Within r2SCAN+U and HSE06, monoclinic LiCrP2O7 (lithium chromium diphosphate) [P21, #4] is found to have a maximum polar-mode LO frequency ωLO of 1262 cm⁻¹.
Within rev-vdW-DF2, tetragonal MgSnO3 (magnesium metastannate) [P4mm, #99] (keeping the MgTiO3 lattice) (remark: doubtful) is found to have a harmonic mean of the directional hole effective masses of 2.183 mₑ.
Within r2SCAN+rVV10 shifted to the HSE06 gap, C10H21NO7Zn [P-1] is found to have a photon energy at which the direct absorption coefficient reaches 1 μm⁻¹ of 6.68 eV, a computed optical absorption onset relative to Eg of 0.11 eV, a photon energy at which the direct absorption coefficient reaches 10 μm⁻¹ of 7.59 eV, a direct optical absorption coefficient α at λ = 589 nm of 0.00 per μm and a photovoltaic efficiency limit of a 0.5 μm film from direct optical transitions of 0.0 %.
tetragonal BiLa7Sb2N2 [I4/mmm, #139] was studied in r2SCAN+rVV10, where its worst-axis resistivity scaling figure of merit ρ0 × λ equals 76.3 ×10⁻¹⁶ Ω m².
Within HSE06+D3(BJ), NbPt3S8 [P-3m1] (+1.2% biaxial strain in the (0001) plane) is found to have a computed bandgap of 0.00 eV.
Within PET-OMAD-S (machine-learned potential), Cd2Be4S5Se [R3m] is found to have a softest optical mode frequency at q = 0 (negative if unstable) of 35.63 cm⁻¹.
monoclinic ordered RuAs0.5P1.5 [Pm, #6] was studied in r²SCAN, where its maximum polar-mode LO frequency ωLO equals 485 cm⁻¹.
Within r²SCAN, orthorhombic TiAlScBeO6 [P212121, #19] (temperature: 300) is found to have a lattice thermal conductivity κL in the c direction at 300 K from the phonon BTE with the r2SCAN functional of 9.50 W/(m K).
Pb(001) on MoSi2(001) (molybdenum disilicide structure) was studied in r2SCAN+rVV10, where its work of separation W_sep equals 1.40 J/m2, its work of adhesion (lesser of the work of separation and twice the metal surface energy) equals 0.93 J/m2, its contact angle (CA) equals 0 degrees and its interlayer distance at the interface equals 2.44 Å.
Within r²SCAN, SrPtCu [P-6m2] is found to have an electron-phonon resistivity at 300 K of 7.1 μΩ-cm.
Within r²SCAN, cubic Ga4Ni4Ca3 [I-43m, #217] is found to have a R at λ = 450 nm of 48 %, a R at λ = 550 nm of 50 %, a R at λ = 633 nm of 51 % and a R at λ = 650 nm of 50 %.
Within r2SCAN+D3(BJ), rhombohedral GaIn3Se2S2 [R3m, #160] (P = 1.5 GPa) is found to have a softest optical mode frequency at q = 0 (negative if unstable) of 25.56 cm⁻¹.
tetragonal Ga4GeSb2Te [I-42m, #121] was studied in r2SCAN+SOC (remark: The undoped crystal's own electrons and holes change the coefficient by 10 μV/K or more up to 10¹⁸ per cm³ at 600 K and up to 10¹⁹ at 900 K, and the second set's often at heavier doping and lower temperature too. Those values, of which some even have their sign reversed, hang on the gap, and on giving electrons and holes the same relaxation time. r2SCAN usually makes a gap too narrow. HSE06 gives these bands a gap of 0.74 eV), where its intrinsic carrier concentration at 300 K equals 1.7e+15 cm^-3, its intrinsic carrier concentration at 600 K equals 3e+17 cm^-3 and its intrinsic carrier concentration at 900 K equals 2.4e+18 cm^-3.
Within HSE06, monoclinic Fe2NaO3 [P21/m, #11] is found to have a computed bandgap of 1.20 eV.
Within r2SCAN+rVV10, monoclinic AuAgK4P2 [C2/m, #12] is found to have a splitting of the top two valence bands of 0.26 eV.
The 237Np Mössbauer parameters of cubic NpSe (neptunium monoselenide) [Fm-3m, #225] was studied in r2SCAN+rVV10, where its isomeric shift of Np referred to NpAl2 equals 30 mm/s.